DFT results

Calculations on rhombohedral Na2TlPBr6 (R-3) with MACE-MPA-0 (machine-learned potential) yield a cell volume V (hexagonal axes) of 1041 Å³ and a number of formula units Z of 3.
Calculations on orthorhombic S (sulfur) (Cmcm) with r²SCAN+D3(BJ) yield a cell volume V (8 atoms) of 189.9 Å³.
Calculations on InSb3Se6 (R3m) with HSE06+D3 yield a cell volume V (hexagonal axes, 30 atoms) of 756.3 Å³ and a volume per atom of 25.21 Å³.
With r²SCAN+rVV10, we obtain for tetragonal Ba2IrZnN (P4/mmm) a cell volume V of 124.6 Å³ and a number of atoms in the cell of 5.
With r²SCAN, we obtain for PdAg2 (C2/m) a cell volume V of 196.4 Å³ and a number of formula units Z of 4.
Calculations on monoclinic Pd2Cu3Zn (C2/m) with r²SCAN yield a cell volume V (Z = 4) of 311.0 Å³.
Calculations on LuCoO3 (P63cm) with r²SCAN+U yield a cell volume V (Z = 6) of 351.3 Å³.
With HSE, we obtain for Cu2InSb (Pmc21) a cell volume V (8 atoms) of 150.2 Å³ and a volume per atom of 18.78 Å³.